Computed values

[LAK] MnNi6Ga (P4/mmm): total magnetic moment per formula unit = 6.97 μB
[DFT (r2SCAN)] Ti₄AlC₃ (#194): total magnetic moment per formula unit = 0.00 μB
[r2SCAN+U+rVV10] Bi₂CoSnO₆ (#2): total magnetic moment per formula unit = 0.00 μB
[r2SCAN+U] Mn₉O₈F₂ (#38): total magnetic moment per formula unit = 5.00 μB
[DFT (r2SCAN)] NiBe₃ (#139): total magnetic moment per formula unit = 0.00 μB
[DFT (PBE)] Fe₆Co₄NiPd (#139) (remark: another spin order may be lower): total magnetic moment per formula unit = 24.25 μB
[DFT (r2SCAN)] rhombohedral Zn₂GeO₄: total magnetic moment per formula unit = 0.00 μB
[DFT (r2SCAN)] ZrTcSi (Pnma): total magnetic moment per formula unit = 0.00 μB
[optB86b-vdW] L12 YPd3 (Pm-3m): total magnetic moment per formula unit = 0.00 μB
[LDA (VWN)] Y2FeAg (P4/mmm): total magnetic moment per formula unit = 0.00 μB
[DFT (r2SCAN)] YCoAgB2 (I-4m2) (remark: another spin order may be lower): total magnetic moment per formula unit = 1.22 μB
[DFT (r2SCAN)] CaIrGe3 (I4mm): total magnetic moment per formula unit = 0.00 μB